Compound; Symmetry; Functional; Result
Ge (111) with an InI (010) overlayer; -; r2SCAN+rVV10; "work of separation W_sep 0.691 J m⁻²; shortest interfacial contact distance 2.72 angstrom; dipole potential step across the interface -0.948 eV"
hexagonal TiTaCAs; P-6m2; r2SCAN; "real relative permittivity (n² − k²) at 633 nm 1.3; imaginary permittivity ε″ at 633 nm 22"